DFT results

crystal  space group  functional  result
MgPtCuZn  F-43m  r2SCAN meta-GGA  shortest Mg–Cu bond length 2.65 Å; shortest Mg–Pt bond length 2.65 Å; shortest Pt–Zn bond length 2.65 Å
BaRuF6  R-3m  r2SCAN meta-GGA  shortest Ru–F bond length 1.92 Å; shortest Ba–F bond length 2.79 Å
La$_2$Zn$_4$InAl$_3$  P$\bar{4}$m2  r2SCAN meta-GGA  shortest Zn–Al bond length 2.49 Å; shortest Zn–In bond length 2.69 Å; shortest La–Al bond length 3.32 Å
Cr$_2$Pu$_5$S$_{12}$  C2/m  r2SCAN meta-GGA  shortest Cr–S bond length 2.36 Å; shortest Pu–S bond length 2.64 Å